Computed values

At the PBEsol level, Hg6SSe5 (P3m1) shows a unit-cell volume of 339.2 Å³ and a number of formula units Z of 1.
According to optB88-vdW, F4KLi3 (Pm-3m) has a volume of the conventional unit cell (8 atoms) of 99.96 Å³.
According to MS-B86bl, Ca2Al2Se5 (Ima2) has a conventional cell volume of 911.7 Å³ and a number of atoms in the cell of 36.
At the r2SCAN level, C2CuGeHf4 (P-6m2) shows a unit cell volume of 124.8 Å³ and a number of atoms in the cell of 8.